Simulation summary

When Sr5Ge3 [I4/mcm] is calculated with r²SCAN + SOC (remark: The undoped crystal's own electrons and holes change the coefficient by 10 μV/K or more up to 10²¹ per cm³ at 300 K, up to 10²¹ at 600 K and up to 10²¹ at 900 K, and the second set's often at heavier doping and lower temperature too. Those values, of which some even have their sign reversed, hang on the overlap, and on giving electrons and holes the same relaxation time. r2SCAN can close a real gap. HSE06 gives these bands no gap), the intrinsic S at 300 K is 17 μV K⁻¹, the intrinsic S at 600 K is 7 μV K⁻¹ and the intrinsic S at 900 K is -10 μV K⁻¹.

When GaTiVO₆ [#102] is calculated with DFT-r2SCAN, the E above hull is 78 meV atom⁻¹, the cohesive energy of the solid is 5.83 eV atom⁻¹ and the theoretical density is 4.88 g/cm3.

When Y₃PdAu₂ [#123] is calculated with DFT-r2SCAN, the absorptive part of the interband relative permittivity at 3 eV is 5.6 and the absorptive part of the interband relative permittivity at 5 eV is 9.3.

When MgAl₂Te₄ [#40] is calculated with DFT-PBEsol, the effective mass of electrons is 0.19 mₑ.

We ran SevenNet-0 (machine-learned potential) on ordered Ta₀.₅Nb₀.₅Ru₂Pt [#139] and found that its softest optical mode frequency at q = 0 (negative if unstable) is 47.72 cm^-1.

We ran DFT-r2SCAN on ordered In₀.₄Ga₀.₂Al₀.₄N [#160] and found that its effective mass of electrons is 0.16 mₑ.

We ran DFT-HSE06 on KCoVCl₆ [#5] and found that its calculated Eg^dir is 3.02 eV.

When Nd₂AuP₃ [#62] is calculated with DFT-r2SCAN, the absorption cross section per unit volume of a small sphere in water from 400 to 700 nm is 11 μm²/μm³ and the absorption cross section per unit volume of a small sphere in water from 700 to 1350 nm is 3.6 μm²/μm³.

We ran DFT-HSE06 on Cu3CeBi2 [P-3m1] and found that its DOS within ~0.2 eV of EF is 0.643 states/eV per atom, its spin polarization near EF is 87.85 % and its largest on-site spin moment is 1.138 μ_B.

When Pt₂NiSn [#139] is calculated with DFT-r2SCAN, the Pt 5d partial density of states at the Fermi level per eV per Pt atom is 0.32, the Ni 3d partial density of states at the Fermi level per eV per Ni atom is 0.86, the Sn 5s partial density of states at the Fermi level per eV per Sn atom is 0.030 and the Sn 5p partial density of states at the Fermi level per eV per Sn atom is 0.15.

We ran r²SCAN+U+rVV10 on CsTlMn₂Cl₆ [#15] and found that its E above hull is 107 meV atom⁻¹, its theoretical density is 3.60 g/cm3 and its formation enthalpy with spin-orbit coupling is -1.607 eV atom⁻¹.

When double perovskite Sr₂YMoO₆ is calculated with r²SCAN+U shifted to the HSE06 gap, the calculated optical absorption onset relative to Eg is 0.58 eV, the lowest photon energy with direct absorption coefficient α_dir ≥ 10 μm⁻¹ is 1.92 eV, the direct optical absorption coefficient α at λ = 589 nm is 10 per μm and the theoretical maximum power conversion efficiency of a 0.5 μm thick solar cell from direct absorption is 11.0 %.

We ran a dielectric-dependent hybrid + SOC on the β-(InₓGa₁₋ₓ)₂O₃ (x = 0.125)/β-AlₓIn₁₋ₓGaO₃ (x = 0.5) heterojunction (substrate: β-Ga₂O₃(001)) and found that its CBO (β-Al₀.₅In₀.₅GaO₃ relative to β-In₀.₂₅Ga₁.₇₅O₃) is 0.117 eV, its calculated bandgap of β-In₀.₂₅Ga₁.₇₅O₃ is 4.86 eV and its calculated bandgap of β-Al₀.₅In₀.₅GaO₃ is 4.81 eV.

When Bi₂WO₆ [#41] (at 6 GPa) is calculated with HSE06+BSE, the binding energy of the first direct exciton is 0.351 eV.

We ran r²SCAN+U on MnCrAsO6 [P42nm] (at 600 K) and found that its κ_lat is 17 W m-1 K-1, its lattice thermal conductivity κ_pure of isotopically pure material is 17 W m-1 K-1, its lattice thermal conductivity at a crystallite size of 100 nm is 12 W m-1 K-1, its lattice component of thermal diffusivity is 4.3 mm²/s, its isochoric volumetric heat capacity is 3.95 MJ/(m³ K) and its specific-heat-weighted anharmonic phonon linewidth in percent of frequency is 1.6.

We ran DFT-PBEsol on V₂Cu₃ [#139] and found that its V/N is 11.9 Å^3/atom.

When Ba4CuIr2O9 [P1] is calculated with DFT-r2SCAN, the effective mass of electrons is 3.20 mₑ.

When Ba₃Pd₂Ga₂ [#71] is calculated with DFT-r2SCAN, the elastic stiffness C44 is 14.7 GPa, the elastic stiffness C55 is 7.7 GPa and the elastic stiffness C66 is 5.1 GPa.

When LaMoN₃ [#26] (+1.6% axial strain in the [010] direction) is calculated with DFT-PBEsol, the calculated Eg is 0.33 eV.

We ran HISS on ordered Mg₀.₅Zn₀.₅Sc [#123] and found that its DOS within ~0.2 eV of EF is 0.607 states/eV per atom.

We ran DFT-r2SCAN on TiMnAl₂ [#63] and found that its Ti local moment is -0.57 μ_B and its Mn local moment is 3.19 μ_B.

We ran DFT-HSE06 on Ni₅GeTe₂ [#139] and found that its max abs(m) in Ni atomic spheres is 0.52 μ_B.

We ran r²SCAN+rVV10 on the Al(100)/1L-MoTe₂ junction and found that its unrelaxed work of separation W_sep is 0.423 J m-2, its vertical separation dz at the interface is 3.26 Å, its contact work function is 4.40 eV and its vacuum level shift on adding the 2D layer is -0.0356 eV.

When Sr₂Mg₆Si₃ [#189] is calculated with DFT-r2SCAN, the bulk modulus B is 45 GPa.

When RbTaS3 [P21/m] is calculated with r²SCAN+rVV10, the effective mass of holes in the b direction is 0.48 mₑ, the effective mass of holes at 2° to the a-axis is 1.2 mₑ and the hole effective mass at 2° from the normal to the ab plane is 3.2 mₑ.

When MgGa2SnO6 [R3] is calculated with DFT-r2SCAN, the splitting of the top two valence bands is 0.07 eV.

We ran DFT-r2SCAN on VFe₄ [#84] and found that its principal EFG component Vzz at the V site is 0.34 ×10²¹ V/m², its (Vxx − Vyy)/Vzz at the V site is 0.80, its magnitude of the V quadrupole coupling constant is 0.428 MHz and its position of the highest-frequency peak in the vanadium NQR spectrum is 0.085 MHz.

When Mn₂NiPd₆ [#69] is calculated with r²SCAN + SOC, the magneto-crystalline anisotropy energy density K_MCA is 0.38 MJ/m³ and the E_MAE is 0.10 meV per magnetic atom.

We ran DFT-PBEsol on RuCo₂PdNi₄ [#47] and found that its net magnetization is 0.74 μB per atom.

When MgZn7Se2Te6 [Cm] is calculated with DFT-HSE06, the calculated largest energy gap near the Fermi level is 2.055 eV and the calculated electronic gap between occupied and empty levels is 2.055 eV.

When Zr₂GaB [#166] ((112̄0) in-plane biaxial strain of +1%) is calculated with MS0, the DOS within ~0.2 eV of EF is 0.467 states/eV per atom and the mean carrier speed at the Fermi energy is 4.686 10⁵ m/s.

We ran DFT-r2SCAN on Cu₃Rh₂Pt [#156] and found that its V/N is 13.1 Å^3/atom.